Simulation summary

Compound	Space group	Case	Method	Remark	Result
TlHoS2	R-3m, #166	electron carriers	HSE	-	Seebeck coefficient S at T = 300 K and doping concentration 1e+18 cm⁻³ -585 uV/K; Seebeck coefficient S at T = 300 K and doping concentration 1e+19 cm⁻³ -387 uV/K; Seebeck coefficient S at T = 300 K and doping concentration 1e+20 cm⁻³ -196 uV/K; Seebeck coefficient S at T = 300 K and doping concentration 1e+21 cm⁻³ -53 uV/K
Mg3TeO6	R-3, #148	electron carriers	r2SCAN + spin-orbit coupling	-	Seebeck coefficient S at T = 300 K and doping concentration 1e+18 cm⁻³ -389 uV/K; Seebeck coefficient S at T = 300 K and doping concentration 1e+19 cm⁻³ -200 uV/K; Seebeck coefficient S at T = 300 K and doping concentration 1e+20 cm⁻³ -62 uV/K
RbNaO	P4/nmm	holes	r2SCAN + spin-orbit coupling	-	Seebeck coefficient S at T = 300 K and doping concentration 1e+18 cm⁻³ 728 uV/K; Seebeck coefficient S at T = 300 K and doping concentration 1e+19 cm⁻³ 531 uV/K; Seebeck coefficient S at T = 300 K and doping concentration 1e+20 cm⁻³ 338 uV/K; Seebeck coefficient S at T = 300 K and doping concentration 1e+21 cm⁻³ 173 uV/K
high-temperature LaBO3	-	hole transport	HSE06 + spin-orbit coupling	-	Seebeck coefficient S at T = 300 K and doping concentration 1e+18 cm⁻³ 569 uV/K; Seebeck coefficient S at T = 300 K and doping concentration 1e+19 cm⁻³ 372 uV/K; Seebeck coefficient S at T = 300 K and doping concentration 1e+20 cm⁻³ 184 uV/K; Seebeck coefficient S at T = 300 K and doping concentration 1e+21 cm⁻³ 54 uV/K
LaSb3O9	Cmcm, #63	electron carriers	HSE06 + spin-orbit coupling	-	Seebeck coefficient S at T = 300 K and doping concentration 1e+18 cm⁻³ -364 uV/K; Seebeck coefficient S at T = 300 K and doping concentration 1e+19 cm⁻³ -177 uV/K; Seebeck coefficient S at T = 300 K and doping concentration 1e+20 cm⁻³ -52 uV/K
NbAs	I4_1md, #109	electron carriers	HSE06 + spin-orbit coupling	-	Seebeck coefficient S at T = 300 K and doping concentration 1e+18 cm⁻³ -2 uV/K; Seebeck coefficient S at T = 300 K and doping concentration 1e+19 cm⁻³ -20 uV/K; Seebeck coefficient S at T = 300 K and doping concentration 1e+20 cm⁻³ -93 uV/K; Seebeck coefficient S at T = 300 K and doping concentration 1e+21 cm⁻³ -47 uV/K
InMo3Se3	P63/m	holes	r2SCAN + spin-orbit coupling	The undoped crystal's own electrons and holes change the coefficient by 10 μV/K or more up to 10²⁰ per cm³ at 300 K, up to 10²⁰ at 600 K and up to 10²⁰ at 900 K, and the second set's often at heavier doping and lower temperature too. Those values, of which some even have their sign reversed, hang on the overlap, and on giving electrons and holes the same relaxation time. r2SCAN can close a real gap. HSE06 gives these bands no gap	Seebeck coefficient S at T = 300 K and doping concentration 1e+21 cm⁻³ -13 uV/K
ThReB4	Cmmm, #65	hole transport	HSE06 + spin-orbit coupling	-	Seebeck coefficient S at T = 300 K and doping concentration 1e+18 cm⁻³ -4 uV/K; Seebeck coefficient S at T = 300 K and doping concentration 1e+19 cm⁻³ -4 uV/K; Seebeck coefficient S at T = 300 K and doping concentration 1e+20 cm⁻³ -4 uV/K; Seebeck coefficient S at T = 300 K and doping concentration 1e+21 cm⁻³ -6 uV/K
orthorhombic LaScO3	Pnma	holes	r2SCAN + spin-orbit coupling	-	Seebeck coefficient S at T = 300 K and doping concentration 1e+18 cm⁻³ 692 uV/K; Seebeck coefficient S at T = 300 K and doping concentration 1e+19 cm⁻³ 495 uV/K; Seebeck coefficient S at T = 300 K and doping concentration 1e+20 cm⁻³ 303 uV/K; Seebeck coefficient S at T = 300 K and doping concentration 1e+21 cm⁻³ 139 uV/K
Ba2SnOF6	Cc, #9	electron carriers	HSE06 + spin-orbit coupling	-	Seebeck coefficient S at T = 300 K and doping concentration 1e+18 cm⁻³ -441 uV/K; Seebeck coefficient S at T = 300 K and doping concentration 1e+19 cm⁻³ -247 uV/K; Seebeck coefficient S at T = 300 K and doping concentration 1e+20 cm⁻³ -89 uV/K; Seebeck coefficient S at T = 300 K and doping concentration 1e+21 cm⁻³ -23 uV/K
SrSn3Se4	Pm, #6	electron carriers	HSE06 + spin-orbit coupling	-	Seebeck coefficient S at T = 300 K and doping concentration 1e+18 cm⁻³ -416 uV/K; Seebeck coefficient S at T = 300 K and doping concentration 1e+19 cm⁻³ -244 uV/K; Seebeck coefficient S at T = 300 K and doping concentration 1e+20 cm⁻³ -106 uV/K; Seebeck coefficient S at T = 300 K and doping concentration 1e+21 cm⁻³ -27 uV/K
SrZn2Sb2	P-3m1, #164	electron carriers	r2SCAN + spin-orbit coupling	The undoped crystal's own electrons and holes change the coefficient by 10 μV/K or more up to 10¹⁹ per cm³ at 300 K, up to 10¹⁹ at 600 K and up to 10²⁰ at 900 K, and the second set's often at heavier doping and lower temperature too. Those values hang on the overlap, and on giving electrons and holes the same relaxation time. r2SCAN can close a real gap. HSE06 gives these bands a gap of 0.13 eV	Seebeck coefficient S at T = 300 K and doping concentration 1e+18 cm⁻³ -37 uV/K; Seebeck coefficient S at T = 300 K and doping concentration 1e+19 cm⁻³ -45 uV/K; Seebeck coefficient S at T = 300 K and doping concentration 1e+20 cm⁻³ -29 uV/K
Ba2AgScO4	P4/mmm, #123	hole transport	HSE06 + spin-orbit coupling	-	Seebeck coefficient S at T = 300 K and doping concentration 1e+18 cm⁻³ 520 uV/K; Seebeck coefficient S at T = 300 K and doping concentration 1e+19 cm⁻³ 328 uV/K; Seebeck coefficient S at T = 300 K and doping concentration 1e+20 cm⁻³ 175 uV/K; Seebeck coefficient S at T = 300 K and doping concentration 1e+21 cm⁻³ 115 uV/K
Zn4P6N12S	I-43m, #217	hole transport	HSE06 + spin-orbit coupling	-	Seebeck coefficient S at T = 300 K and doping concentration 1e+18 cm⁻³ 744 uV/K; Seebeck coefficient S at T = 300 K and doping concentration 1e+19 cm⁻³ 546 uV/K; Seebeck coefficient S at T = 300 K and doping concentration 1e+20 cm⁻³ 348 uV/K; Seebeck coefficient S at T = 300 K and doping concentration 1e+21 cm⁻³ 154 uV/K
CuSbAs2	I-42d, #122	electron carriers	HSE06 + spin-orbit coupling	-	Seebeck coefficient S at T = 300 K and doping concentration 1e+18 cm⁻³ -15 uV/K; Seebeck coefficient S at T = 300 K and doping concentration 1e+19 cm⁻³ -43 uV/K; Seebeck coefficient S at T = 300 K and doping concentration 1e+20 cm⁻³ -90 uV/K; Seebeck coefficient S at T = 300 K and doping concentration 1e+21 cm⁻³ -37 uV/K
Y3Pd2Si3	Cmcm, #63	electron carriers	r2SCAN + spin-orbit coupling	The undoped crystal's own electrons and holes change the coefficient by 10 μV/K or more up to 10²¹ per cm³ at 300 K, up to 10²¹ at 600 K and up to 10²¹ at 900 K, and the second set's often at heavier doping and lower temperature too. Those values, of which some even have their sign reversed, hang on the overlap, and on giving electrons and holes the same relaxation time. HSE06 gives these bands no gap	Seebeck coefficient S at T = 300 K and doping concentration 1e+18 cm⁻³ 4 uV/K; Seebeck coefficient S at T = 300 K and doping concentration 1e+19 cm⁻³ 4 uV/K; Seebeck coefficient S at T = 300 K and doping concentration 1e+20 cm⁻³ 4 uV/K
ZnC2O4	P21/c	electrons	r2SCAN + spin-orbit coupling	-	Seebeck coefficient S at T = 300 K and doping concentration 1e+18 cm⁻³ -745 uV/K; Seebeck coefficient S at T = 300 K and doping concentration 1e+19 cm⁻³ -547 uV/K; Seebeck coefficient S at T = 300 K and doping concentration 1e+20 cm⁻³ -350 uV/K; Seebeck coefficient S at T = 300 K and doping concentration 1e+21 cm⁻³ -164 uV/K
Mg2HgZnS4	I-42m, #121	hole transport	HSE06 + spin-orbit coupling	-	Seebeck coefficient S at T = 300 K and doping concentration 1e+18 cm⁻³ 603 uV/K; Seebeck coefficient S at T = 300 K and doping concentration 1e+19 cm⁻³ 407 uV/K; Seebeck coefficient S at T = 300 K and doping concentration 1e+20 cm⁻³ 226 uV/K; Seebeck coefficient S at T = 300 K and doping concentration 1e+21 cm⁻³ 91 uV/K
BaAgBiTe3	P21/m	electrons	HSE06 + spin-orbit coupling	-	Seebeck coefficient S at T = 300 K and doping concentration 1e+18 cm⁻³ -426 uV/K; Seebeck coefficient S at T = 300 K and doping concentration 1e+19 cm⁻³ -232 uV/K; Seebeck coefficient S at T = 300 K and doping concentration 1e+20 cm⁻³ -62 uV/K
C4H10CaN2O10	C2/c, #15	electron carriers	HSE06 + spin-orbit coupling	The electrons are so heavy that they may hop rather than move in bands, which the calculation assumes	Seebeck coefficient S at T = 300 K and doping concentration 1e+18 cm⁻³ -693 uV/K; Seebeck coefficient S at T = 300 K and doping concentration 1e+19 cm⁻³ -495 uV/K; Seebeck coefficient S at T = 300 K and doping concentration 1e+20 cm⁻³ -297 uV/K; Seebeck coefficient S at T = 300 K and doping concentration 1e+21 cm⁻³ -100 uV/K
Ca2GeSiN4	I-4, #82	hole transport	r2SCAN + spin-orbit coupling	-	Seebeck coefficient S at T = 300 K and doping concentration 1e+18 cm⁻³ 707 uV/K; Seebeck coefficient S at T = 300 K and doping concentration 1e+19 cm⁻³ 510 uV/K; Seebeck coefficient S at T = 300 K and doping concentration 1e+20 cm⁻³ 322 uV/K; Seebeck coefficient S at T = 300 K and doping concentration 1e+21 cm⁻³ 165 uV/K
Ga7BN8	Cm, #8	hole transport	r2SCAN + spin-orbit coupling	-	Seebeck coefficient S at T = 300 K and doping concentration 1e+18 cm⁻³ 625 uV/K; Seebeck coefficient S at T = 300 K and doping concentration 1e+19 cm⁻³ 427 uV/K; Seebeck coefficient S at T = 300 K and doping concentration 1e+20 cm⁻³ 235 uV/K; Seebeck coefficient S at T = 300 K and doping concentration 1e+21 cm⁻³ 88 uV/K
RbDyS2	R-3m, #166	hole transport	HSE	-	Seebeck coefficient S at T = 300 K and doping concentration 1e+18 cm⁻³ 563 uV/K; Seebeck coefficient S at T = 300 K and doping concentration 1e+19 cm⁻³ 366 uV/K; Seebeck coefficient S at T = 300 K and doping concentration 1e+20 cm⁻³ 182 uV/K; Seebeck coefficient S at T = 300 K and doping concentration 1e+21 cm⁻³ 42 uV/K
SrNb2O6	Pbam, #55	electron carriers	r2SCAN + spin-orbit coupling	-	Seebeck coefficient S at T = 300 K and doping concentration 1e+18 cm⁻³ -503 uV/K; Seebeck coefficient S at T = 300 K and doping concentration 1e+19 cm⁻³ -307 uV/K; Seebeck coefficient S at T = 300 K and doping concentration 1e+20 cm⁻³ -133 uV/K; Seebeck coefficient S at T = 300 K and doping concentration 1e+21 cm⁻³ -36 uV/K
K2Zr(BO3)2	R-3m, #166	hole transport	HSE06 + spin-orbit coupling	-	Seebeck coefficient S at T = 300 K and doping concentration 1e+18 cm⁻³ 618 uV/K; Seebeck coefficient S at T = 300 K and doping concentration 1e+19 cm⁻³ 420 uV/K; Seebeck coefficient S at T = 300 K and doping concentration 1e+20 cm⁻³ 227 uV/K; Seebeck coefficient S at T = 300 K and doping concentration 1e+21 cm⁻³ 58 uV/K
CsTaB2O6	Pmn2_1, #31	electron carriers	HSE06 + spin-orbit coupling	-	Seebeck coefficient S at T = 300 K and doping concentration 1e+18 cm⁻³ -466 uV/K; Seebeck coefficient S at T = 300 K and doping concentration 1e+19 cm⁻³ -273 uV/K; Seebeck coefficient S at T = 300 K and doping concentration 1e+20 cm⁻³ -118 uV/K; Seebeck coefficient S at T = 300 K and doping concentration 1e+21 cm⁻³ -41 uV/K
P2S7	P21/c	electrons	r2SCAN + spin-orbit coupling	-	Seebeck coefficient S at T = 300 K and doping concentration 1e+18 cm⁻³ -612 uV/K; Seebeck coefficient S at T = 300 K and doping concentration 1e+19 cm⁻³ -414 uV/K; Seebeck coefficient S at T = 300 K and doping concentration 1e+20 cm⁻³ -219 uV/K; Seebeck coefficient S at T = 300 K and doping concentration 1e+21 cm⁻³ -49 uV/K
Lu4Zr3O12	P-1, #2	hole transport	r2SCAN + spin-orbit coupling	The holes are so heavy that they may hop rather than move in bands, which the calculation assumes	Seebeck coefficient S at T = 300 K and doping concentration 1e+18 cm⁻³ 763 uV/K; Seebeck coefficient S at T = 300 K and doping concentration 1e+19 cm⁻³ 565 uV/K; Seebeck coefficient S at T = 300 K and doping concentration 1e+20 cm⁻³ 366 uV/K; Seebeck coefficient S at T = 300 K and doping concentration 1e+21 cm⁻³ 168 uV/K
hexagonal ZrO	-	electron carriers	r2SCAN + spin-orbit coupling	The undoped crystal's own electrons and holes change the coefficient by 10 μV/K or more up to 10²⁰ per cm³ at 300 K, up to 10²⁰ at 600 K and up to 10²⁰ at 900 K, and the second set's often at heavier doping and lower temperature too. Those values, of which some even have their sign reversed, hang on the overlap, and on giving electrons and holes the same relaxation time. r2SCAN can close a real gap. HSE06 gives these bands no gap	Seebeck coefficient S at T = 300 K and doping concentration 1e+18 cm⁻³ 9 uV/K; Seebeck coefficient S at T = 300 K and doping concentration 1e+19 cm⁻³ 8 uV/K; Seebeck coefficient S at T = 300 K and doping concentration 1e+20 cm⁻³ -13 uV/K; Seebeck coefficient S at T = 300 K and doping concentration 1e+21 cm⁻³ -47 uV/K
HfZrO4	P4/nbm	holes	r2SCAN + spin-orbit coupling	-	Seebeck coefficient S at T = 300 K and doping concentration 1e+18 cm⁻³ 816 uV/K; Seebeck coefficient S at T = 300 K and doping concentration 1e+19 cm⁻³ 618 uV/K; Seebeck coefficient S at T = 300 K and doping concentration 1e+20 cm⁻³ 421 uV/K; Seebeck coefficient S at T = 300 K and doping concentration 1e+21 cm⁻³ 230 uV/K
orthorhombic LaTaO4	-	electron carriers	r2SCAN + spin-orbit coupling	-	Seebeck coefficient S at T = 300 K and doping concentration 1e+18 cm⁻³ -570 uV/K; Seebeck coefficient S at T = 300 K and doping concentration 1e+19 cm⁻³ -374 uV/K; Seebeck coefficient S at T = 300 K and doping concentration 1e+20 cm⁻³ -196 uV/K; Seebeck coefficient S at T = 300 K and doping concentration 1e+21 cm⁻³ -89 uV/K
K6Si2O7	P21/c	electrons	HSE06 + spin-orbit coupling	-	Seebeck coefficient S at T = 300 K and doping concentration 1e+18 cm⁻³ -400 uV/K; Seebeck coefficient S at T = 300 K and doping concentration 1e+19 cm⁻³ -210 uV/K; Seebeck coefficient S at T = 300 K and doping concentration 1e+20 cm⁻³ -66 uV/K